Computed values

crystal  symmetry  system  functional  result  observed
α-Sn  Fd3̄m, #227  (110) in-plane biaxial strain of +1.5%  PBEsol  longitudinal speed of sound in a polycrystal 3.475 km/s; transverse speed of sound in a polycrystal 1.968 km/s; elastic Debye temperature 197.9 K  unstrained Sn (I41/amd): longitudinal speed of sound = 3380 m/s (293 K), transverse speed of sound = 1670 m/s (298 K, rolled); unstrained Sn (gray, Fd-3m): Debye temperature = 210 K
LiMg2OsH5  I4mm  -  r2SCAN  density 5.28 g/cm³; energy above competing phases 69 meV/atom; cohesive energy 3.07 eV/atom  -
MgGeN₂  R3̄m, #166  -  PW91  volume 9.7 Å³ per atom  -
YThFe₄Ge₄  P4/mmm, #123  -  anisotropic Eliashberg theory in PBEsol  superconducting temperature by anisotropic Eliashberg theory 0.0 K  -
NiRu  P4/mmm, #123  -  PBEsol  volume 11.9 Å³ per atom  -
Ag₃AsI₆  R3, #146  -  r2SCAN+rVV10  density 5.35 g/cm³; energy above competing phases 40 meV/atom; cohesive energy 2.33 eV/atom  -
BeWO₄  F4̄3m, #216  -  PET-OMat-S+D3(BJ) (machine-learned potential)  bulk modulus 84 GPa  -
Ca₄Bi₂O  I4/mmm, #139  -  r2SCAN  density 5.33 g/cm³; energy above competing phases -59 meV/atom; cohesive energy 3.98 eV/atom  -